Computed values

| Formula | Functional | Remark | n (λ = 1550 nm) |
|---|---|---|---|
| amorphous Te48Sb35As17 | r2SCAN with HSE06's shift | a learned potential made the glass | 5.107 |
| amorphous Se50Te39In11 | r2SCAN with HSE06's shift | a learned potential made the glass | 3.937 |
| amorphous Se38Ge36Sb26 | r2SCAN with HSE06's shift | a learned potential made the glass | 4.232 |
| amorphous Sb60Te29Sn6Se5 | r2SCAN with HSE06's shift | a learned potential made the glass | 5.877 |
| amorphous Ge39Se35As26 | r2SCAN with HSE06's shift | a learned potential made the glass | 3.732 |
| amorphous Ge14As12Se74 | r2SCAN with HSE06's shift | a learned potential made the glass | 2.503 |
| amorphous Ge48Si12Se40 | r2SCAN with HSE06's shift | a learned potential made the glass | 3.901 |